La5AuSn2 (Pbam), Sb substituting for Sn, 1 in 8 by DFT (PBEsol) -> density of states within about 0.4 eV of the Fermi energy 1.053 states/eV per atom
Sn3PtRh4La2 (P-4m2) by DFT (r2SCAN) -> N(EF) including spin-orbit coupling 0.60 per eV per atom